{"formula": "defect chalcopyrite Ga2HgTe4", "xc": "HSE06@PBE", "calculated bandgap energy [eV]": 1.42}
{"formula": "Gd4NaAs3S2", "sg": "R-3m, #166", "xc": "r2SCAN+rVV10", "remark": "the magnetic order is undecided", "maximum atomic magnetic moment μ_max [Bohr magnetons]": 7.02, "μ_0M_s [T]": 1.33, "unsigned degree of spin polarisation at EF [%]": 100, "ferromagnetic stabilization energy relative to the lowest competing magnetic order [meV per magnetic atom]": 0.0}
{"formula": "FeKSSe", "sg": "Cc, #9", "xc": "MACE-MPA-0 (machine-learned potential)", "remark": "not the ground state", "enthalpy of formation [eV/atom]": -0.71}
{"formula": "KZr3C2O2", "sg": "R-3m", "case": "wavelength: 633, thickness: 10", "xc": "r2SCAN, for the best-conducting or the mean polarisation", "ħω_p of the lowest plasmon (most conductive polarisation or polarisation average) [eV]": 1.38, "ħω at interband Im ε = 1 (best-conducting or mean polarization) [eV]": 1.44}